Computed values

We ran DFT-r2SCAN on the ZrSc2CsSbTe3(0001) surface [R3m] and found that its surface energy γ is 0.36 J m-2.
When IrO2 [P42/mnm] (+1.12% shear strain between [100] and [001]) is calculated with DFT-HSE06 (remark: without LO-TO splitting), the ω_max(Γ) is 770 cm^-1. Experiment gives unstrained IrO2 (rutile, P42/mnm) a highest zone-centre phonon of 752 cm⁻¹ (A1g, highest of Raman-active modes only, Raman scattering).
When MgSe [R-3m] is calculated with r²SCAN+rVV10, the average electron effective mass is 0.26 m₀.
We ran rMS-RPBEl on Re3Pt [Pm-3m] and found that its formation energy is -0.09 eV/atom.
We ran DFT-r2SCAN on Co3Zr7 [P63mc] and found that its imaginary part of the dielectric constant due to interband transitions at 3 eV is 17 and its imaginary part of the dielectric constant due to interband transitions at 5 eV is 8.9.
We ran DFT-PBEsol on TiRh4Al3 [P4/mmm] and found that its formation energy is -1.04 eV/atom.
When P in place of Ge or Si at the interface of CoSi2(001) on Si0.5Ge0.5(001) (1.62×10¹⁴ per cm²) is calculated with DFT-r2SCAN (remark: an idealized interface; this method failed its lab check), the change in n-type Schottky barrier height (doped − undoped) is -0.23 eV.
When cubic BaFeO3 [Pm-3m] (+2.4% biaxial strain in the (111) plane, other dimensions held) is calculated with HISS, the theoretical E_g is 0.00 eV.
We ran r²SCAN+rVV10 on C24H32N10O10Zn [P-1] and found that its electric field gradient V_zz at Zn is 3.92 ×10²¹ V/m², its Zn quadrupolar asymmetry parameter η_Q is 0.82, its size of the Zn NMR quadrupolar coupling C_Q is 11.6 MHz and its highest NQR transition frequency for Zn is 3.15 MHz.
We ran HSE06 with spin–orbit coupling on CB electrons in CdBaPF [P4/nmm] and found that its thermopower at 900 K for a doping level of 1e+18 cm⁻³ is -521 uV/K, its thermopower at 900 K for a doping level of 1e+19 cm⁻³ is -325 uV/K and its thermopower at 900 K for a doping level of 1e+20 cm⁻³ is -150 uV/K.
When PtFe2Ge [P4/mmm] is calculated with DFT-r2SCAN, the μ_0M is 1.24 T and the spin polarization at the Fermi level is -31 %.
When Al2Ni2Sc [P4/nmm] is calculated with DFT-r2SCAN, the theoretical E_g is 0.00 eV.
When the random-alloy phase of Ca4BiPO [I4/mmm] is calculated with DFT-HSE06, the theoretical fundamental gap including spin–orbit effects is 1.27 eV, the theoretical direct band gap is 1.90 eV, the theoretical band-gap bowing is 0.35 eV and the bowing parameter with spin-orbit coupling is 0.78 eV.
We ran r²SCAN+rVV10 on P3121 GaPO4(0001) on R-3 CaSnO3(0001) and found that its shortest distance across the interface is 1.84 Å.
When Ti2PtAl3 [Cmmm] is calculated with EAM (force field) (remark: doubtful: it relaxed to a cell whose proportions differ from the given one's by over 8%), the lowest optical-branch frequency at the BZ center (negative for an imaginary mode) is 81.64 cm^-1.
When HfUBaS6 [P-31c] is calculated with r²SCAN shifted to the HSE06 gap with spin–orbit coupling, the refractive index perpendicular to the c axis at 589 nm is 2.93 and the index of refraction for c-polarized light (589 nm) is 2.63.
When AuGeSe [Pca21] is calculated with DFT-HSE06, the theoretical E_g is 0.00 eV.
When HfCuNaSe2S [Cmcm] is calculated with DFT-r2SCAN, the mean Bader basin volume V_Bader of Na is 10.0 Å3, the mean Bader basin volume V_Bader of Cu is 12.9 Å3, the mean Bader basin volume V_Bader of Hf is 12.8 Å3, the mean Bader basin volume V_Bader of Se is 31.8 Å3 and the mean Bader basin volume V_Bader of S is 25.7 Å3.
When ScHfFeIr [F-43m] is calculated with DFT-r2SCAN, the d_NN(Hf–Fe) is 2.76 Å, the d_NN(Sc–Fe) is 2.76 Å and the d_NN(Sc–Ir) is 2.76 Å.
When TmBaCsCl6 [P-31c] is calculated with r²SCAN+rVV10, the d_NN(Tm–Cl) is 2.60 Å, the d_NN(Ba–Cl) is 3.06 Å and the d_NN(Cs–Cl) is 3.41 Å.
We ran r²SCAN with HSE06 band edges on P substituting for Se in LiGeSe2 [P-1] (site 2i at 0.29 0.78 0.4) (remark: further charges may be stable) and found that its zero-phonon line energy E_ZPL for capture of an electron by the defect with charge 0 is 1.29 eV, its d_FC (electron capture, initial charge state 0) is 0.97 eV, its average phonon energy for electron capture in charge state 0 is 24 meV, its Huang–Rhys factor (lower bound) for electron capture in the 0 charge state is 41.3 and its classical ΔE_b for nonradiative electron capture at charge 0 is 0.03 eV.
We ran r²SCAN+U+rVV10 on Mn3Rb4Cl10 [I4/mmm] and found that its d_NN(Mn–Cl) is 2.49 Å and its d_NN(Rb–Cl) is 3.23 Å.
When SnAg2Te2S [Cmc21] (at 300 K) is calculated with r²SCAN+rVV10, the a-axis lattice thermal conductivity of a single 100 nm grain is 0.29 W/m-K, the κ_L along b in a single 100 nm grain is 0.36 W/m-K and the grain-interior phonon thermal conductivity parallel to c at 100 nm grain size is 0.39 W/m-K.
When HB3O5 [P21] is calculated with DFT-r2SCAN, the K_0 is 162 GPa.